First-principles data

r²SCAN+SOC predicts that hole-type charge carriers in Ca$_{4}$Sb$_{2}$S (I-42d, #122) has a 600 K Seebeck coefficient when doped to 1e+18 carriers per cubic centimeter of 506 μV K⁻¹, a 600 K Seebeck coefficient when doped to 1e+19 carriers per cubic centimeter of 313 μV K⁻¹, a 600 K Seebeck coefficient when doped to 1e+20 carriers per cubic centimeter of 156 μV K⁻¹ and a 600 K Seebeck coefficient when doped to 1e+21 carriers per cubic centimeter of 56 μV K⁻¹. r²SCAN+SOC predicts that hole-type charge carriers in BaGe$_{2}$F$_{6}$ (C2/c, #15) has a 600 K Seebeck coefficient when doped to 1e+18 carriers per cubic centimeter of 708 μV K⁻¹, a 600 K Seebeck coefficient when doped to 1e+19 carriers per cubic centimeter of 509 μV K⁻¹, a 600 K Seebeck coefficient when doped to 1e+20 carriers per cubic centimeter of 313 μV K⁻¹ and a 600 K Seebeck coefficient when doped to 1e+21 carriers per cubic centimeter of 129 μV K⁻¹. HSE06+SOC predicts that holes in CsBr3 (Pnma) has a 600 K Seebeck coefficient when doped to 1e+18 carriers per cubic centimeter of 750 μV K⁻¹, a 600 K Seebeck coefficient when doped to 1e+19 carriers per cubic centimeter of 551 μV K⁻¹, a 600 K Seebeck coefficient when doped to 1e+20 carriers per cubic centimeter of 352 μV K⁻¹ and a 600 K Seebeck coefficient when doped to 1e+21 carriers per cubic centimeter of 150 μV K⁻¹. r²SCAN+SOC predicts that electrons in Cd2Ge2As3P (C2) (remark: The undoped crystal's own electrons and holes change the coefficient by 10 μV/K or more up to 10¹⁸ per cm³ at 900 K, and the second set's often at heavier doping and lower temperature too. Those values hang on the gap, and on giving electrons and holes the same relaxation time. r2SCAN usually makes a gap too narrow. HSE06 gives these bands a gap of 0.83 eV) has a 600 K Seebeck coefficient when doped to 1e+18 carriers per cubic centimeter of -208 μV K⁻¹ and a 600 K Seebeck coefficient when doped to 1e+19 carriers per cubic centimeter of -81 μV K⁻¹.